{"formula": "MnPd5Cu6", "sg": "Immm, orthorhombic", "xc": "r²SCAN", "volume of the unit cell [Å³]": 318.5, "number of formula units Z": 2}
{"formula": "Zr4Pt2In5", "sg": "P2/m, monoclinic", "xc": "r²SCAN", "volume of the conventional unit cell (Z = 1) [Å³]": 235.4, "volume per atom [Å³]": 21.40}
{"formula": "NaBiTi2O6", "sg": "P4mm", "xc": "GGA-PBE", "volume of the unit cell (Z = 1) [Å³]": 132.7}
{"formula": "Ba2Sn6Bi", "sg": "P-3m1, trigonal", "xc": "r²SCAN", "volume of the unit cell (Z = 1) [Å³]": 291.4, "volume per atom [Å³]": 32.38}
{"formula": "stannite Cu2ZnGeS4", "sg": "I-42m", "xc": "PET-OMat-S (machine-learned potential)", "volume of the conventional unit cell (Z = 2) [Å³]": 304.5}
{"formula": "Ca3GeO5", "sg": "P-43m, cubic", "xc": "rigid-ion Morse (force field)", "unit cell volume [Å³]": 133.5, "number of formula units Z": 1}
{"formula": "Pd4SiGe3", "sg": "Pm, monoclinic", "xc": "PET-MAD-S 1.6 (machine-learned potential)", "conventional cell volume [Å³]": 126.9, "number of atoms in the cell": 8}
{"formula": "Fe4GaAl3", "sg": "Pmmm, orthorhombic", "xc": "r²SCAN", "volume of the unit cell (8 atoms) [Å³]": 102.2}
{"formula": "Sr2LuNbO6", "sg": "P21/c, monoclinic", "xc": "GGA-PBEsol", "cell volume V [Å³]": 271.3, "number of formula units Z": 2}
{"formula": "NaAlTe2", "sg": "I-42d", "xc": "r2SCAN+rVV10", "cell volume [Å³]": 527.4, "number of atoms in the cell": 16}
{"formula": "NaTl2InBr4", "sg": "P2/m, monoclinic", "xc": "r2SCAN+rVV10", "unit-cell volume (Z = 1) [Å³]": 266.4, "volume per atom [Å³]": 33.30}
{"formula": "CaMg5Bi4", "sg": "P-3m1, trigonal", "xc": "rSCAN", "conventional cell volume [Å³]": 292.4, "number of atoms in the cell": 10, "volume per atom [Å³]": 29.24}
{"formula": "NiTeS", "sg": "P3m1, trigonal", "xc": "r2SCAN+rVV10", "cell volume [Å³]": 55.65, "number of atoms in the cell": 3, "volume per atom [Å³]": 18.55}
{"formula": "LiV3O4", "sg": "I4/mmm, tetragonal", "xc": "HSE", "unit cell volume (16 atoms) [Å³]": 146.6}
{"formula": "BaCaCu4O4", "sg": "I-4m2, tetragonal", "xc": "rigid-ion Morse (force field)", "remark": "doubtful: it relaxed to a cell whose proportions differ from the given one's by over 8%", "volume of the unit cell [Å³]": 276.9, "number of formula units Z": 2}
{"formula": "W5Sn", "sg": "Cmmm, orthorhombic", "xc": "PET-MAD-S 1.6 (machine-learned potential)", "unit-cell volume (Z = 2) [Å³]": 198.0}
{"formula": "NbMo", "sg": "Fd-3m, cubic", "xc": "r²SCAN", "unit cell volume (16 atoms) [Å³]": 266.4, "volume per atom [Å³]": 16.65}
{"formula": "MgGaAsSe", "sg": "Pmn21, orthorhombic", "xc": "GGA-PBEsol", "volume of the unit cell (Z = 2) [Å³]": 195.7}
{"formula": "Ba2LaFeO6", "sg": "Fm-3m, cubic", "xc": "r²SCAN", "remark": "not the ground state", "unit cell volume (40 atoms) [Å³]": 590.8}
{"formula": "Mg2Pb3Se3S2", "sg": "Imm2, orthorhombic", "xc": "GGA-PBEsol", "cell volume V (20 atoms) [Å³]": 486.4}
{"formula": "Sc2NCl2", "sg": "R-3m, rhombohedral", "xc": "r2SCAN+rVV10", "cell volume (hexagonal axes) [Å³]": 255.3, "number of formula units Z": 3, "volume per atom [Å³]": 17.02}
{"formula": "(NH4)3MgZn4In2F15", "sg": "C2, monoclinic", "xc": "r²SCAN", "unit cell volume (Z = 2) [Å³]": 686.0}
{"formula": "Tm2AlO4Br", "sg": "Cmcm", "xc": "GGA-PBE", "unit cell volume (Z = 4) [Å³]": 461.8}
{"formula": "La2ZrS5", "sg": "Pnma, orthorhombic", "xc": "HSE", "volume of the conventional unit cell [Å³]": 701.4, "number of atoms in the cell": 32}